Calculated properties

BaRhZn2 (Cmcm)
functional: DFT-r2SCAN
EFG Vzz (Ba): -10.3 ×10²¹ V/m²
asymmetry parameter η of the Ba EFG tensor: 0.85
absolute value of the nuclear quadrupole coupling constant of barium: 58.5 MHz
Ba NQR frequency ν_NQR (highest line): 32.6 MHz
EFG Vzz (Rh): 6.91 ×10²¹ V/m²
asymmetry parameter η of the Rh EFG tensor: 0.19

Sc₂Pt₉Ga (P4/mmm)
functional: DFT-r2SCAN
bulk modulus B0: 226 GPa

Ca₂MgPd₃Ge₄ (P-4m2)
functional: DFT-r2SCAN
Ca 3d partial density of states at the Fermi level per eV per Ca atom: 0.32
Pd 4d partial density of states at the Fermi level per eV per Pd atom: 0.30
Ge 4s partial density of states at the Fermi level per eV per Ge atom: 0.067
Ge 4p partial density of states at the Fermi level per eV per Ge atom: 0.59

Cs3TlCo2Br8 (P-3m1)
functional: DFT-HSE06
theoretical Eg: 3.77 eV

La₂Ni₄AlSi₃ (P-4m2)
functional: DFT-r2SCAN
bulk modulus B0: 125 GPa

CsLiCdSe2 (I-4m2)
functional: DFT-r2SCAN
theoretical Eg: 2.21 eV

AcCdSi (Imma)
functional: DFT-r2SCAN
Ac 6d partial density of states at the Fermi level per eV per Ac atom: 0.86
Ac 5f partial density of states at the Fermi level per eV per Ac atom: 0.13
Cd 4d partial density of states at the Fermi level per eV per Cd atom: 0.010
Si 3p partial density of states at the Fermi level per eV per Si atom: 0.20

GdSH (P4/nmm)
functional: r2SCAN+SOC
maximum site-projected spin moment: 6.739 μ_B
maximum absolute site-resolved orbital moment m_orb: 0.005 μ_B